Simulation summary

Compound & Space group & Functional & Result \\
\hline
Lu$_{2}$AuCuGe$_{2}$ & P3m1 & DFT-r2SCAN & volume of the unit cell 113.0 Å³; number of atoms in the cell 6; volume per atom 18.84 Å³ \\
AuSb$_{2}$ & Fm-3m & PBE+D3(BJ) & unit cell volume (Z = 4) 312.3 Å³; volume per atom 26.03 Å³ \\
AlGa$_{3}$B$_{4}$N$_{4}$As$_{4}$ & P-6m2 & PET-OMAD-S+D3(BJ) (machine-learned potential) & conventional cell volume 240.2 Å³; number of formula units Z 1 \\
HfZrTiWSi$_{8}$ & P2 & PET-MAD-S 1.6 (machine-learned potential) & volume of the conventional unit cell 178.6 Å³; number of formula units Z 1 \\
PbMnO4 & I41md & r2SCAN+U & unit cell volume (Z = 4) 278.2 Å³ \\
Mg$_{2}$Pd$_{5}$Te & Pbam & DFT-r2SCAN & unit cell volume 259.4 Å³; number of formula units Z 2 \\
Cr3Si & Pm-3n & LAK & unit cell volume 92.26 Å³; number of atoms in the cell 8; volume per atom 11.53 Å³ \\
ordered AlSb$_{0.25}$As$_{0.75}$ & Pmm2 & PBE+D3(BJ) & unit cell volume (8 atoms) 194.4 Å³ \\
Tm$_{2}$Ni$_{3}$Ge$_{5}$ & Ibam & DFT-PBE & unit cell volume 656.0 Å³; number of formula units Z 4 \\
HfTlAlBi$_{2}$ & P-4m2 & DFT-PBEsol & unit cell volume (Z = 1) 155.2 Å³; volume per atom 31.03 Å³ \\
Mn$_{3}$Pt & Pm-3n & DFT-PBEsol & unit cell volume 93.97 Å³; number of formula units Z 2 \\
Li$_{2}$GaAlSe$_{4}$ & I-42m & PBE0+SOC & unit cell volume 367.4 Å³; number of formula units Z 2; volume per atom 22.96 Å³ \\
HfCo2P12 & C2/c & DFT-PBE & volume of the unit cell 922.8 Å³; number of atoms in the cell 60 \\
LuRu2B2 & I4/mmm & DFT-r2SCAN & cell volume V 142.5 Å³; number of formula units Z 2; volume per atom 14.25 Å³ \\
BeGaHfN$_{3}$ & Cc & DFT-r2SCAN & unit cell volume 265.9 Å³; number of atoms in the cell 24 \\
V$_{3}$Mo$_{2}$ & R-3m & DFT-HSE06 & unit cell volume (hexagonal axes, 15 atoms) 208.7 Å³; volume per atom 13.91 Å³ \\